ordered WGe0.5Si1.5 in #38 by MS-PBEl => unit cell volume (12 atoms) 165.6 Å³
SnC3O8 in #5 by SevenNet-l3i5+D3(BJ) (machine-learned potential) => unit cell volume 232.9 Å³, number of formula units Z 2
Rb2KMnO3 in #12 by PBE+U => unit cell volume 570.6 Å³, number of formula units Z 4
Na4Ag3Br8 in #12 by r2SCAN+rVV10 => unit cell volume 751.5 Å³, number of formula units Z 2
W3N5 in #63 by DFT-r2SCAN => unit cell volume 736.0 Å³, number of atoms in the cell 64
ordered Mg0.25Zn0.75Se in #160 by DFT-HSE06 => unit cell volume (hexagonal axes) 574.5 Å³, number of atoms in the cell 24, volume per atom 23.94 Å³
C3S8 in #2 by HSE06+D3(BJ) => unit cell volume 438.3 Å³, number of atoms in the cell 22
Ra2FeRuO6 in #166 by r2SCAN+U => unit cell volume (hexagonal axes) 855.0 Å³, number of atoms in the cell 60, volume per atom 14.25 Å³
Zr3TiO8 in P1 by DFT-r2SCAN => unit cell volume 137.4 Å³, number of formula units Z 1
Ba4Co3NiGa8 in #8 by DFT-PBEsol => unit cell volume (Z = 2) 669.1 Å³
Cu2CdSiS4 in #121 by DFT-HSE06 => unit cell volume (Z = 2) 311.0 Å³, volume per atom 19.44 Å³
Ca6HfSe5S3 in #42 by DFT-PBEsol => unit cell volume 1517 Å³, number of atoms in the cell 60
AuSbSn in #216 by N12 => unit cell volume 305.7 Å³, number of formula units Z 4
TiNiAl4 in Amm2 by MEAM (force field) => unit cell volume (Z = 2) 180.2 Å³, volume per atom 15.01 Å³
Ba2PdPt3As4 in #115 by DFT-r2SCAN => unit cell volume (Z = 1) 210.5 Å³, volume per atom 21.05 Å³
Ni6InBi in #25 by DFT (LDA) => unit cell volume (8 atoms) 100.3 Å³, volume per atom 12.54 Å³
4H-SiC by GFN1-xTB (tight binding) => unit cell volume 90.36 Å³, number of formula units Z 4
Li2Bi2SeS in #6 by PET-OMAD-S+D3(BJ) (machine-learned potential) => unit cell volume 136.5 Å³, number of formula units Z 1, volume per atom 22.76 Å³
Ir6Pt2B8IBr2 in #2 by DFT-r2SCAN => unit cell volume 734.2 Å³, number of formula units Z 2
Ru6ZnSi in P4/mmm by PET-OMat-S (machine-learned potential) => unit cell volume (8 atoms) 109.2 Å³
AcTa2O6 in #51 by r2SCAN+rVV10 => unit cell volume 255.2 Å³, number of atoms in the cell 18
hcp Pt by DFT-r2SCAN => unit cell volume 30.81 Å³, number of atoms in the cell 2, volume per atom 15.40 Å³
In5Ge in #10 by DFT (LDA) => unit cell volume (6 atoms) 144.5 Å³
MgZn2O3 in #164 by DFT-r2SCAN => unit cell volume 115.3 Å³, number of formula units Z 2